{"formula": "Bi5Ru2O12", "sg": "C2/m", "xc": "DFT-r2SCAN", "density [g/cc]": 8.72, "energy above the convex hull of competing phases [meV atom⁻¹]": 19, "atomization energy per atom [eV/atom]": 4.27}
{"formula": "Ti2Se (titanium selenide)", "sg": "P6_3/mmc, hexagonal", "xc": "DFT-r2SCAN", "density [g/cc]": 5.52, "energy above the convex hull of competing phases [meV atom⁻¹]": 117, "atomization energy per atom [eV/atom]": 4.78, "DOS(E_F) [per eV per atom]": 0.59}
{"formula": "intermetallic WRu2", "sg": "Immm, orthorhombic", "xc": "DFT-r2SCAN", "density [g/cc]": 14.88, "atomization energy per atom [eV/atom]": 6.73, "DOS(E_F) [per eV per atom]": 1.237}
{"formula": "Sc2Os5B4 (scandium osmium boride)", "sg": "Pbam, orthorhombic", "xc": "DFT-r2SCAN", "density [g/cc]": 13.90, "atomization energy per atom [eV/atom]": 7.20, "DOS(E_F) [per eV per atom]": 0.15}
{"formula": "amorphous nickel-gold-boron-phosphorus (44 at.% Ni, 31 at.% Au, 18 at.% B and 7 at.% P)", "xc": "DFT-r2SCAN", "remark": "a learned potential made the glass", "density [g/cc]": 11.9}
{"formula": "intermetallic MgVRuIr", "sg": "F-43m, cubic", "xc": "DFT-r2SCAN", "density [g/cc]": 11.07, "energy above the convex hull of competing phases [meV atom⁻¹]": -8, "atomization energy per atom [eV/atom]": 5.40, "DOS(E_F) [per eV per atom]": 0.09}
{"formula": "intermetallic W3Ru2", "sg": "R-3m, rhombohedral", "xc": "DFT-r2SCAN", "density [g/cc]": 16.47, "avg. NN distance r_NN [Å]": 2.675, "lattice constant a [Å]": 2.766, "c [Å]": 34.40, "average distance from the W site to its 12 nearest neighbors [Å]": 2.802, "experimental value": "W3Ru2 (P42/mnm): density 16.8 g/cm³ (approximate)"}
{"formula": "amorphous Ti/Al-doped SiO2 (7 cation % Ti and 5 cation % Al)", "xc": "r²SCAN+rVV10", "remark": "a learned potential made the glass", "density [g/cc]": 2.320, "tensile modulus [GPa]": 67.219, "mean number of nearest neighbours around a cation": 4.034, "average bond distance [Å]": 1.640, "formation energy [eV/atom]": -2.986}
{"formula": "amorphous Si34.3Zr5.6O20.4N39.6", "xc": "r²SCAN+rVV10", "remark": "a learned potential made the glass", "density [g/cc]": 3.320, "tensile modulus [GPa]": 186.358, "mean number of nearest neighbours around a cation": 4.273, "average bond distance [Å]": 1.799, "formation energy [eV/atom]": -1.726}
{"formula": "ZnF2 (zinc fluoride)", "sg": "Pbcn, orthorhombic", "xc": "r²SCAN+rVV10", "density [g/cc]": 5.10, "energy above the convex hull of competing phases [meV atom⁻¹]": -2559, "atomization energy per atom [eV/atom]": 3.74, "experimental value": "ZnF2 (P42/mnm): cohesive energy 244.8 kcal/mol; ZnF2 (phase not stated): density 4.95 g/cm³ (tetragonal)"}
{"formula": "Hf36Al4Si16O", "sg": "Cm", "case": "no spin", "xc": "DFT-r2SCAN", "density [g/cc]": 11.11, "atomization energy per atom [eV/atom]": 6.40, "DOS(E_F) [per eV per atom]": 0.423}
{"formula": "Ba2LaNbO6 (barium lanthanum niobium oxide)", "sg": "I4/m, tetragonal", "xc": "DFT-r2SCAN", "density [g/cc]": 6.19}
{"formula": "Rh", "sg": "C2/m, monoclinic", "xc": "DFT-r2SCAN", "density [g/cc]": 12.22, "energy above the convex hull of competing phases [meV atom⁻¹]": 51, "atomization energy per atom [eV/atom]": 5.39, "DOS(E_F) [per eV per atom]": 1.27, "experimental value": "Rh (Fm-3m): cohesive energy 133 kcal/mol, or 5.77 eV per atom (298 K); Rh (cubic, Fm-3m): density 12.4 g/cm³"}
{"formula": "Ba3WInP4", "sg": "P-1", "xc": "DFT-r2SCAN", "density [g/cc]": 5.08, "energy above the convex hull of competing phases [meV atom⁻¹]": 20, "atomization energy per atom [eV/atom]": 4.31}
{"formula": "amorphous Hf53Zr26Al13Ba8 oxynitride with 28% N", "xc": "r²SCAN+rVV10", "remark": "a learned potential made the glass", "density [g/cc]": 7.47}
{"formula": "amorphous Zr-Nb-Zn-O (cation ratio Zr:Nb:Zn = 62:31:7)", "xc": "r²SCAN+rVV10", "remark": "a learned potential made the glass", "density [g/cc]": 5.238, "tensile modulus [GPa]": 115.396, "mean number of nearest neighbours around a cation": 6.171, "average bond distance [Å]": 2.081, "formation energy [eV/atom]": -3.284}